Simulation summary

formula, space group, method, formation energy [eV/atom]
rhombohedral CsCeTe₂, "R3̄m, #166", r2SCAN+rVV10, -1.68
cubic Na₆Ga₃Al₃Te₄O₂₄, "I4̄3d, #220", DFT (r2SCAN), -1.98
MoCoP2, P63/mmc, DFT (r2SCAN), -0.62
Zn2W3O8, R3m, r2SCAN+U, -1.76
orthorhombic SrCaHf₂O₆, "Pmc2₁, #26", DFT (r2SCAN), -3.64
tetragonal K₂Na(NH₂)₃, "P4₂/m, #84", DFT (r2SCAN), -0.43
BaB2PbO6, R-3, r2SCAN+rVV10, -2.37
tetragonal PbS₂, "I4/mcm, #140", SCAN+rVV10, -0.41
tetragonal In₁₀Sn₄Bi, "I4/m, #87", DFT (r2SCAN), 0.07
cubic La₃Pt₆Ga₂, "Im3̄m, #229", DFT (r2SCAN), -1.04
triclinic FrNp₂O₆, "P1̄, #2", r2SCAN+U, -2.95
monoclinic C₁₅H₂₃NO, "C2, #5", r2SCAN+rVV10, -0.13